First-principles data

With r²SCAN, we obtain for Mo3O2S4 in Cm a shear modulus of 28 GPa and a Young modulus of 69 GPa.
Calculations on Ni<sub>4</sub>AuAl<sub>5</sub> in P4/mmm with r²SCAN yield a shear modulus of 69.2 GPa, a Young modulus of 183 GPa, a lateral contraction ratio ν of 0.32, a D<sub>calc</sub> of 7.47 g/cm3, a bulk modulus (K) of 169 GPa and a universal anisotropy index A^U of 1.2.
Calculations on Ti<sub>2</sub>VCu in P4/mmm with r²SCAN yield a shear modulus of 47.6 GPa, a Young modulus of 127 GPa, a lateral contraction ratio ν of 0.33, a D<sub>calc</sub> of 5.77 g/cm3, a bulk modulus (K) of 127 GPa and a universal anisotropy index A^U of 1.2.
With r²SCAN, we obtain for Y3Pd2CuAl3 in P-62m a shear modulus of 43.9 GPa, a Young modulus of 115 GPa, a lateral contraction ratio ν of 0.30, a D<sub>calc</sub> of 5.91 g/cm3, a bulk modulus (K) of 97.5 GPa and a universal anisotropy index A^U of 0.25.
With r²SCAN+rVV10, we obtain for Ba<sub>8</sub>Pt<sub>3</sub>Au in R-3m a shear modulus of 6.4 GPa, a Young modulus of 16.7 GPa, a lateral contraction ratio ν of 0.31, a D<sub>calc</sub> of 5.73 g/cm3, a bulk modulus (K) of 13.9 GPa and a universal anisotropy index A^U of 1.6.
With r²SCAN, we obtain for Hf2CuN in Cmcm a shear modulus of 86.3 GPa, a Young modulus of 223 GPa, a lateral contraction ratio ν of 0.29, a D<sub>calc</sub> of 12.6 g/cm3, a bulk modulus (K) of 180 GPa and a universal anisotropy index A^U of 1.2.
With r²SCAN, we obtain for BaMgPdGa2 in Imm2 a shear modulus of 23.0 GPa, a Young modulus of 60.7 GPa, a lateral contraction ratio ν of 0.32, a D<sub>calc</sub> of 5.92 g/cm3, a bulk modulus (K) of 56.3 GPa and a universal anisotropy index A^U of 0.68.
Calculations on YScAl in Cmcm with r²SCAN yield a shear modulus of 40.7 GPa, a Young modulus of 101 GPa, a lateral contraction ratio ν of 0.24, a D<sub>calc</sub> of 3.70 g/cm3, a bulk modulus (K) of 63.4 GPa and a universal anisotropy index A^U of 1.8.
Calculations on Zr<sub>3</sub>SnO<sub>8</sub> in P2 with r²SCAN yield a shear modulus of 64 GPa and a Young modulus of 169 GPa.
With r²SCAN, we obtain for ZnTiAs2O6 in Cm a shear modulus of 26.9 GPa, a Young modulus of 71.7 GPa, a lateral contraction ratio ν of 0.33, a D<sub>calc</sub> of 4.37 g/cm3, a bulk modulus (K) of 55.1 GPa and a universal anisotropy index A^U of 3.2.
With r²SCAN, we obtain for SrMgAu2Ge2 in P-3m1 a shear modulus of 33.9 GPa, a Young modulus of 87.9 GPa, a lateral contraction ratio ν of 0.30, a D<sub>calc</sub> of 8.51 g/cm3, a bulk modulus (K) of 67.8 GPa and a universal anisotropy index A^U of 0.86.
With r²SCAN+D4, we obtain for C14H6N6Se in P1 a shear modulus of 6 GPa and a Young modulus of 17 GPa.